{"compound": "rhombohedral Ga₄C₃", "space_group": "#166", "system": "gap: own, wavelength: 365, period: 100, width: 30, height: 150", "method": "r²SCAN, with independent particles", "thin-film refractive index (n) at λ = 365 nm": 4.05, "k_film(365 nm)": 0.90}